{"formula": "Sn₄Sr₄O₁₁", "sg": "P1", "xc": "r²SCAN", "Psp [μC/cm²]": 22.8, "ferroelectric switching barrier (upper bound) [meV/atom]": 31.1, "upper limit on the depth of the polar energy well [meV/atom]": 31.1, "upper limit on the intrinsic ferroelectric switching field Esw [MV/cm]": 24.0, "energy of the nonpolar reference structure relative to the polar phase [meV/atom]": 31.1}